First-principles data

| Compound | Symmetry | Case | Functional | Result |
|---|---|---|---|---|
| hexagonal C2GaGeHf4 | #187 | - | r2SCAN | formation energy -0.87 eV/atom |
| ScAl3N4 | P3m1 | -2% biaxial strain in the (0001) plane | PBEsol | atomic volume 11.1 Å³ per atom |
| tetragonal BaCa2LaNi | #123 | - | r2SCAN | elastic constant C11 44.5 GPa; elastic constant C12 9.9 GPa; elastic constant C13 16.5 GPa; elastic constant C33 56.3 GPa; elastic constant C44 18.6 GPa; elastic constant C66 7.7 GPa |
| monoclinic GeNi8Rh2 | #12 | - | r2SCAN | atomic volume 11.4 Å³ per atom |